Calculated properties

Calculations on AlNbO3 (P-6m2, no. 187) with r²SCAN+rVV10 yield a bulk elastic modulus of 252 GPa.

Calculations on Ba3ScHf2O9 (P-3m1, no. 164) with r2SCAN yield a bulk elastic modulus of 152 GPa.